Computed values

When Cd2YSbO6 in R3 is calculated with MACE-MPA-0 (machine-learned potential), the cell volume (hexagonal axes) is 409.1 Å³ and the number of atoms in the cell is 30.
We ran DFT-PBEsol on orthorhombic iridium palladium silicide IrPdSi2 in #26 and found that its unit cell volume is 114.6 Å³ and its number of formula units Z is 2.
We ran DFT-PBEsol on cubic Y2O3 in #206 and found that its conventional cell volume is 1172 Å³ and its number of atoms in the cell is 80.
We ran DFT-PBE on rhombohedral yttrium indium nitride Y3In2N5 in #166 and found that its conventional cell volume (hexagonal axes, Z = 3) is 420.8 Å³ and its volume per atom is 14.03 Å³.
We ran r2SCAN+rVV10 on tetragonal magnesium zinc oxide MgZnO2 in #123 and found that its unit cell volume is 37.80 Å³, its number of formula units Z is 1 and its volume per atom is 9.449 Å³.
When PdAu5Ag4 in Cmmm is calculated with r2SCAN+rVV10, the conventional cell volume (Z = 2) is 335.7 Å³.
We ran MACE-MPA-0 (machine-learned potential) on tetragonal calcium rhodium phosphide CaRhP in #109 and found that its cell volume (12 atoms) is 232.7 Å³.
When trigonal ordered In0.5Ga0.5N in #156 is calculated with MACE-MPA-0 (machine-learned potential), the volume of the unit cell is 166.5 Å³, the number of atoms in the cell is 12 and the volume per atom is 13.88 Å³.
When trigonal InSiS3 in #162 is calculated with r2SCAN+D4, the unit-cell volume is 219.6 Å³ and the number of formula units Z is 2.
We ran PBE+D3 on C14 GdRu2 and found that its unit-cell volume (Z = 4) is 210.0 Å³.
We ran r2SCAN+rVV10 on monoclinic Bi2Si2O5 in #5 and found that its unit-cell volume is 320.9 Å³ and its number of formula units Z is 2.
We ran DFT-PBEsol on Mn2CuAl in Pmmm and found that its volume of the conventional unit cell (4 atoms) is 49.61 Å³ and its volume per atom is 12.40 Å³.
We ran DFT-r2SCAN on monoclinic SrCa2GeS4 in #8 and found that its cell volume V is 390.9 Å³ and its number of atoms in the cell is 16.
When orthorhombic cadmium tin oxide Cd2SnO4 in #55 is calculated with DFT-PBEsol, the unit cell volume is 178.4 Å³ and the number of formula units Z is 2.
When δ-VN is calculated with DFT-PBEsol, the unit cell volume (Z = 4) is 67.73 Å³ and the volume per atom is 8.466 Å³.
We ran r2SCAN+rVV10 on Sc15Os5C19 in P2/m and found that its volume of the unit cell is 915.7 Å³ and its number of formula units Z is 2.